First-principles data

CsPbO$_{6}$I (P312)
functional: SCAN+rVV10
unit cell volume: 171.3 Å³
number of atoms in the cell: 9

PbLuCuSe$_{3}$ (Cmcm)
functional: HSE06
unit cell volume (24 atoms): 568.8 Å³